Calculated properties

Compound; Space group; System; Functional; Remark; Formation energy with Fermi level in mid gap [eV]
kesterite Cu2ZnSnSe4; I-4; Fe on Sn's site, in the growth that favours it most; r2SCAN with HSE06 band edges; further charges may be stable; 0.66